r²SCAN predicts that Li4YTaO6 (space group C2, monoclinic) has a nearest-neighbour bond length d(Ta–O) of 1.98 Å, a nearest-neighbour bond length d(Li–O) of 2.02 Å and a nearest-neighbour bond length d(Y–O) of 2.23 Å.
r2SCAN+rVV10 gives Ni3CoTe8 (space group C2/m, monoclinic) a nearest-neighbour bond length d(Co–Te) of 2.54 Å and a nearest-neighbour bond length d(Ni–Te) of 2.56 Å.
r²SCAN gives KSr2RuO5 (space group Immm, orthorhombic) a nearest-neighbour bond length d(Ru–O) of 1.94 Å, a nearest-neighbour bond length d(Sr–O) of 2.45 Å and a nearest-neighbour bond length d(K–O) of 2.98 Å.
r²SCAN predicts that ZnMn4S8 (space group R-3m) has a nearest-neighbour bond length d(Mn–S) of 2.36 Å and a nearest-neighbour bond length d(Zn–S) of 2.46 Å.
r²SCAN gives EuRhIr (space group Imma, orthorhombic) a nearest-neighbour Ir–Ir distance of 2.66 Å, a nearest-neighbour bond length d(Rh–Ir) of 2.69 Å and a nearest-neighbour bond length d(Eu–Rh) of 3.13 Å.
r2SCAN+rVV10 predicts that Sr3CaRh (space group C2221, orthorhombic) has a nearest-neighbour bond length d(Ca–Rh) of 2.83 Å and a nearest-neighbour bond length d(Sr–Rh) of 2.87 Å.
r2SCAN+rVV10 predicts that K4LaNp3S8 (space group R-3m, rhombohedral) has a nearest-neighbour bond length d(Np–S) of 2.84 Å, a nearest-neighbour bond length d(La–S) of 2.89 Å and a nearest-neighbour bond length d(K–S) of 3.17 Å.
r²SCAN predicts that Ti3CoAu (space group Cmcm, orthorhombic) has a nearest-neighbour bond length d(Ti–Co) of 2.51 Å, a nearest-neighbour Ti–Ti distance of 2.77 Å and a nearest-neighbour bond length d(Ti–Au) of 2.86 Å.
r2SCAN+rVV10 predicts that MgCdSn2As4 (space group I-4) has a nearest-neighbour bond length d(Mg–As) of 2.61 Å, a nearest-neighbour bond length d(Sn–As) of 2.61 Å and a nearest-neighbour bond length d(Cd–As) of 2.65 Å.
r2SCAN+U gives RbCeBr3 (space group Pnma, orthorhombic) a nearest-neighbour bond length d(Ce–Br) of 2.97 Å and a nearest-neighbour bond length d(Rb–Br) of 3.53 Å.
r2SCAN+U gives Ba3MgU2O9 (space group P-3m1, trigonal) a nearest-neighbour bond length d(U–O) of 2.10 Å, a nearest-neighbour bond length d(Mg–O) of 2.13 Å and a nearest-neighbour bond length d(Ba–O) of 2.93 Å.
r²SCAN predicts that PdPt4Ag (space group P4/mmm) has a nearest-neighbour Ag–Ag distance of 2.77 Å, a nearest-neighbour bond length d(Pd–Pt) of 2.77 Å and a nearest-neighbour Pt–Pt distance of 2.77 Å.
r2SCAN+rVV10 gives YAgTe2 (space group R-3m, rhombohedral) a nearest-neighbour bond length d(Ag–Te) of 2.61 Å and a nearest-neighbour bond length d(Y–Te) of 3.07 Å.
r²SCAN gives Sc2MgRh3 (space group P4/mmm, tetragonal) a nearest-neighbour bond length d(Sc–Rh) of 2.72 Å and a nearest-neighbour bond length d(Mg–Rh) of 2.74 Å.
r²SCAN predicts that Zr2ZnSb3 (space group P-4m2, tetragonal) has a nearest-neighbour bond length d(Zn–Sb) of 2.80 Å and a nearest-neighbour bond length d(Zr–Sb) of 2.95 Å.
r2SCAN+rVV10 gives Cs2PbSn2Se4 (space group C2/m, monoclinic) a nearest-neighbour bond length d(Sn–Se) of 2.63 Å, a nearest-neighbour bond length d(Pb–Se) of 3.06 Å and a nearest-neighbour bond length d(Cs–Se) of 3.50 Å.
r2SCAN+U gives CuMg30FeO32 (space group P4/mmm, tetragonal) a nearest-neighbour bond length d(Fe–O) of 2.01 Å, a nearest-neighbour bond length d(Mg–O) of 2.03 Å and a nearest-neighbour bond length d(Cu–O) of 2.08 Å.
r²SCAN gives Sc3VO (space group P4/mmm, tetragonal) a nearest-neighbour bond length d(Sc–O) of 2.09 Å and a nearest-neighbour bond length d(Sc–V) of 3.10 Å.
r²SCAN predicts that CsIF4 (space group I4/mcm, tetragonal) has a nearest-neighbour bond length d(I–F) of 2.04 Å and a nearest-neighbour bond length d(Cs–F) of 3.07 Å.
r²SCAN predicts that Sr2CdZnO2S2 (space group P3m1, trigonal) has a nearest-neighbour bond length d(Zn–O) of 1.88 Å, a nearest-neighbour bond length d(Cd–O) of 2.12 Å, a nearest-neighbour bond length d(Sr–O) of 2.41 Å, a nearest-neighbour bond length d(Zn–S) of 2.44 Å and a nearest-neighbour bond length d(Cd–S) of 2.55 Å.
r²SCAN gives V4AuInC2 (space group P-6m2) a nearest-neighbour bond length d(V–C) of 2.01 Å, a nearest-neighbour bond length d(V–Au) of 2.81 Å and a nearest-neighbour bond length d(V–In) of 2.91 Å.
r²SCAN gives La3Si6N11 (space group P4bm) a nearest-neighbour bond length d(Si–N) of 1.69 Å and a nearest-neighbour bond length d(La–N) of 2.53 Å.
r²SCAN predicts that CeNi2P2 (space group I4/mmm, tetragonal) has a nearest-neighbour bond length d(Ni–P) of 2.27 Å and a nearest-neighbour bond length d(Ce–P) of 3.04 Å.
r²SCAN gives BaAuZn (space group P-6m2) a nearest-neighbour bond length d(Au–Zn) of 2.67 Å and a nearest-neighbour bond length d(Ba–Au) of 3.50 Å.
r²SCAN predicts that La2PdIn (space group P4/mmm) has a nearest-neighbour bond length d(La–Pd) of 3.17 Å and a nearest-neighbour bond length d(La–In) of 3.46 Å.
r2SCAN+U gives MnIn2PaO6 (space group R3, rhombohedral) a nearest-neighbour bond length d(In–O) of 2.13 Å, a nearest-neighbour bond length d(Mn–O) of 2.19 Å and a nearest-neighbour bond length d(Pa–O) of 2.23 Å.
r²SCAN gives Ba2Zn4Ga3Al (space group P-4m2, tetragonal) a nearest-neighbour bond length d(Zn–Ga) of 2.62 Å, a nearest-neighbour bond length d(Zn–Al) of 2.66 Å and a nearest-neighbour bond length d(Ba–Ga) of 3.43 Å.
r²SCAN gives NaPaNp2O8 (space group C2, monoclinic) a nearest-neighbour bond length d(Np–O) of 2.00 Å, a nearest-neighbour bond length d(Pa–O) of 2.15 Å and a nearest-neighbour bond length d(Na–O) of 2.35 Å.
r2SCAN+rVV10 predicts that AsSeCl (space group P3m1) has a nearest-neighbour bond length d(As–Se) of 2.58 Å and a nearest-neighbour bond length d(As–Cl) of 2.72 Å.
r²SCAN gives Rb2Pd3HfS6 (space group Fmmm, orthorhombic) a nearest-neighbour bond length d(Pd–S) of 2.34 Å, a nearest-neighbour bond length d(Hf–S) of 2.56 Å and a nearest-neighbour bond length d(Rb–S) of 3.27 Å.
r²SCAN gives NbCuSi (space group Pnma, orthorhombic) a nearest-neighbour bond length d(Cu–Si) of 2.33 Å and a nearest-neighbour bond length d(Nb–Si) of 2.64 Å.
r²SCAN predicts that Mo5Cr4 (space group I4/mmm, tetragonal) has a nearest-neighbour Mo–Mo distance of 2.61 Å and a nearest-neighbour Cr–Cr distance of 2.62 Å.